Calculated properties

Hf5In2C3 [R-3m] by r2SCAN -> avg. Bader charge (Hf) 1.72 e, avg. Bader charge (In) -0.94 e, avg. Bader charge (C) -2.24 e
orthorhombic GaZnON [Pca21], lithium substitutional on zinc (Li_Zn) by HSE06 (remark: further charges may be stable) -> acceptor ionization energy (0/−1) 0.83 eV, E_CBM - E(0/−1) 1.84 eV
tetragonal Zn2Ag5Mg [I4/mmm] by r2SCAN (remark: elastically unstable) -> elastic modulus c11 97.0 GPa, elastic modulus c12 98.6 GPa, elastic modulus c13 90.6 GPa, elastic modulus c33 109 GPa, elastic modulus c44 57.8 GPa, elastic modulus c66 64.9 GPa
orthorhombic GeSCl2 [Pnna] by r2SCAN+rVV10 -> elastic modulus c11 16.5 GPa, elastic modulus c12 -0.7 GPa, elastic modulus c13 1.4 GPa, elastic modulus c22 19.3 GPa, elastic modulus c23 8.1 GPa, elastic modulus c33 15.1 GPa
tetragonal InZrSc2 [P4/mmm], biaxially strained by +2% in the (001) plane, cell otherwise fixed by HSE06 -> lowest zone-center optical phonon frequency (negative if imaginary) 106.6 cm^-1
triclinic C22H28I4N4O2PtS2 [P-1] by r2SCAN+rVV10 -> N–H nearest-neighbor distance 1.01 angstrom, H–C nearest-neighbor distance 1.08 angstrom, C–O nearest-neighbor distance 1.23 angstrom, N–C nearest-neighbor distance 1.32 angstrom, nearest-neighbour C–C distance 1.38 angstrom, C–S nearest-neighbor distance 1.70 angstrom
orthorhombic BeCs2Cl4 [Pnma] by r2SCAN+rVV10 -> rate of change of the band gap with pressure 216 meV/GPa, calculated change in band gap per unit volumetric strain -3.89 eV, calculated direct band gap deformation potential ∂Eg,dir/∂ln V -3.65 eV, incompressibility K 18.0 GPa
monoclinic YNaK2Cl6 [P21/c] by r2SCAN+rVV10 -> Vzz at the K nucleus -0.74 ×10²¹ V/m², EFG asymmetry parameter η at the K site 0.33, K quadrupolar coupling magnitude 1.08 MHz, frequency of the uppermost K NQR line 0.552 MHz, Vzz at the Na nucleus -0.157 ×10²¹ V/m², EFG asymmetry parameter η at the Na site 0.99
P4/ncc Sr3SiO5(101) on P21/m V2O5(001) by r2SCAN+rVV10 -> separation work 1.07 J m-2, shortest nearest-neighbour distance across the interface 1.64 angstrom, potential step due to the interface dipole -2.41 eV
monoclinic WIrO6 [P21/c], at a temperature of 300 K by r2SCAN (remark: metallic, and in good metals electrons carry most of the heat; the lattice part leaves out scattering by electrons, so may be too high) -> lattice thermal conductivity along the a axis within a single 100 nm grain 10 W/m·K, intragranular κ_lat along the b axis (grain size 100 nm) 11 W/m·K, lattice thermal conductivity along the c axis within a single 100 nm grain 12 W/m·K
Cd (0001)/In4Sn3O12 (001) junction by r2SCAN+rVV10 -> shortest nearest-neighbour distance across the interface 2.16 angstrom, potential step due to the interface dipole -1.17 eV
B2 RhYb by r2SCAN (remark: without LO-TO splitting) -> highest-frequency Γ mode without LO–TO splitting 135 cm^-1
Ba2SiS4 [Pnma] by r2SCAN+rVV10 -> average Ba vibrational frequency ωav 78 cm^-1, average Si vibrational frequency ωav 405 cm^-1, average S vibrational frequency ωav 221 cm^-1
cubic AlAuTi [F-43m] by MACE-MPA-0 (machine-learned potential) -> lowest zone-center optical phonon frequency (negative if imaginary) 175.9 cm^-1
hexagonal NiLaAs [P63/mmc] by HSE06 -> calculated E_gap 0.00 eV
a-Ta0.6Zr0.4O2.3/4H-SiC gate stack by dielectric-dependent PBE0 (remark: a learned potential made the glass) -> calculated band-gap energy of the gate insulator 5.486 eV
triclinic C7H10CoN2O11 [P-1] by r2SCAN+U+rVV10 -> effective electron mass at 14° to the b* axis 16 m0, mn* at 18° to the bc-plane normal 29 m0
hexagonal Mo3WSe8 [P-6m2], selenium vacancy (V_Se), 2h site at (1/3, 2/3, 0.44) by r2SCAN+rVV10 with HSE06 band edges -> acceptor ionization energy (0/−1) 0.91 eV, E_CBM - E(0/−1) 0.46 eV
trigonal RaTlIO6 [P312] by r2SCAN -> DOS effective mass md* of the conduction band 0.44 m0, conduction-band effective DOS at 300 K 7.3e+18 cm^-3, energy separation to the next conduction band 2.46 eV, hole effective mass mp* 8.7 m0, effective hole mass for density of states calculations 22 m0, 300 K effective density of valence-band states NV 2.5e+21 cm^-3
IrCu2Al3 [P4/mmm], neutral Al-on-Ir antisite, 24-atom cell by r2SCAN+SOC -> DOS near EF (about ±0.4 eV) 0.251 states/eV per atom
rhombohedral FeNb3Zr2 [R-3m] by r2SCAN -> elastic modulus c11 215 GPa, elastic modulus c12 109 GPa, elastic modulus c13 117 GPa, elastic modulus c33 168 GPa, elastic modulus c44 55.0 GPa, elastic modulus c14 4.7 GPa
tetragonal GaAlNi2Mn2Nb2 [P-4m2] by LDA -> cell volume per atom 12.6 Å^3/atom
amorphous Sn65Zn22W13 oxide by r2SCAN (remark: a learned potential made the glass) -> static relative permittivity εr 15.060
tetragonal VRh2Si [I4/mmm] by r2SCAN -> plasma frequency 3.17 eV, square root of the mean-square Fermi velocity 2.85 ×10⁵ m/s, electrical resistivity times electron MFP 17.7 ×10⁻¹⁶ Ω m², minimum plasma frequency 2.50 eV, highest plasma frequency ωp in any direction 4.20 eV, product of bulk resistivity and mean free path (ρ0λ) along the optimal axis 12.8 ×10⁻¹⁶ Ω m²
CoPt3Ni3 [Imm2] by r2SCAN -> lattice parameter a 2.666 angstrom, b 3.606 angstrom, lattice parameter c 18.74 angstrom, density 15.12 g/cm3, nearest-neighbor distance averaged over all atoms 2.506 angstrom, mean Pt–neighbor distance (12 nearest neighbors) 2.675 angstrom
monoclinic CuTeSeCl [P21/c] by r2SCAN+rVV10 -> electron band mass 1.00 m0
TlTiSn2Cl8 [P-1] by r2SCAN+U+rVV10 -> net magnetization 0.037 T
anhydrite (calcium sulphate), p-type conduction by HSE06 + spin-orbit coupling -> S at carrier concentration 1e+18 cm⁻³ and T = 300 K 712 μV K⁻¹, S at carrier concentration 1e+19 cm⁻³ and T = 300 K 513 μV K⁻¹, S at carrier concentration 1e+20 cm⁻³ and T = 300 K 318 μV K⁻¹, S at carrier concentration 1e+21 cm⁻³ and T = 300 K 147 μV K⁻¹
monoclinic CASN [P21] by r2SCAN+rVV10 -> hole effective mass (harmonic mean over directions) 1.695 m0
cubic SnRuMnTa [F-43m] by r2SCAN -> vibrational free energy at 50 K 34 meV atom⁻¹, vibrational free energy at 100 K 32 meV atom⁻¹, vibrational free energy at 200 K 16 meV atom⁻¹, vibrational free energy at 298 K -10 meV atom⁻¹, vibrational free energy at 600 K -133 meV atom⁻¹, vibrational free energy at 1000 K -355 meV atom⁻¹
monoclinic MgNaBO3 [C2/c] by r2SCAN -> mean onsite force constant of the sodium atoms 50 N/m, mean onsite force constant of the magnesium atoms 177 N/m, mean onsite force constant of the boron atoms 638 N/m, mean onsite force constant of the oxygen atoms 320 N/m
orthorhombic Pd2Nb5Zr3 [Amm2] by r2SCAN -> K0 143 GPa